First-principles data

r²SCAN run on orthorhombic RuCu3O4 [Cmmm] finished: density = 5.84 g/cm³, energy relative to competing phases = 133 meV per atom, atomisation energy per atom = 4.37 eV atom⁻¹, density of states at the Fermi level = 0.40 per eV per atom
r²SCAN run on monoclinic Ti2MnNiN4 [P2_1/m] finished: density = 5.11 g/cm³, energy relative to competing phases = 75 meV per atom, atomisation energy per atom = 5.62 eV atom⁻¹, density of states at the Fermi level = 0.19 per eV per atom
r²SCAN+rVV10 run on CdBe4Te5 [I-4] finished: density = 5.34 g/cm³, energy relative to competing phases = 23 meV per atom, atomisation energy per atom = 3.39 eV atom⁻¹
r²SCAN run on orthorhombic Ga3Ba3Si [Imm2] finished: density = 4.82 g/cm³, energy relative to competing phases = 28 meV per atom, atomisation energy per atom = 3.27 eV atom⁻¹, density of states at the Fermi level = 0.47 per eV per atom